DFT results

According to DFT (r2SCAN), orthorhombic Al6Ga5Ca3 [Pmmn] has a density of states at the Fermi energy of 0.26 per eV per atom.

According to DFT (r2SCAN), LaYAu [Amm2] has a density of states at the Fermi energy of 0.78 per eV per atom.

According to DFT (r2SCAN), rhombohedral Pt8MgSr3 [R3m] has a density of states at the Fermi energy of 0.54 per eV per atom.

According to DFT (r2SCAN), CaPtSi2 [Cmcm] has a density of states at the Fermi energy of 0.37 per eV per atom.

According to DFT (r2SCAN), Cs5PtAu2 [Pbam] has a density of states at the Fermi energy of 0.60 per eV per atom.

At the DFT (r2SCAN) level, HfNi11P [C2/m] shows a density of states at the Fermi energy of 1.01 per eV per atom.

According to DFT (r2SCAN), YCr2Si2 [I4/mmm] has a density of states at the Fermi energy of 0.43 per eV per atom.

According to DFT (r2SCAN), rhombohedral Th3CmO8 [R-3m] has a density of states at the Fermi energy of 0.15 per eV per atom.

At the DFT (r2SCAN) level, tetragonal Eu5Si3 [I4/mcm] shows a density of states at the Fermi energy of 0.91 per eV per atom.

At the r²SCAN+rVV10 level, monoclinic Cu2BiSe3 [Cc] shows a density of states at the Fermi energy of 0.62 per eV per atom.

According to DFT (r2SCAN), monoclinic TiMn2Te4 [C2/m] has a density of states at the Fermi energy of 0.35 per eV per atom.

According to DFT (r2SCAN), tetragonal Ir2LaGe2 [I4/mmm] has a density of states at the Fermi energy of 0.31 per eV per atom.